First-principles data

formula; symmetry; system; functional; result
cubic Al6Ca4O13; I-43m; temperature: 300; Boltzmann equation in the hybrid HSE06; mean ratio of phonon linewidth to phonon frequency at room temperature from the Boltzmann equation with HSE06 force constants 1.30 %
Ni2(AsO4)F; Cc; temperature: 300; Boltzmann equation in the hybrid HSE06; "mean ratio of phonon linewidth to phonon frequency at room temperature from the Boltzmann equation with HSE06 force constants 2.04 %; coherence (tunnelling) conductivity normalised to total κ_L at room temperature (HSE06 + BTE) 12.48 %"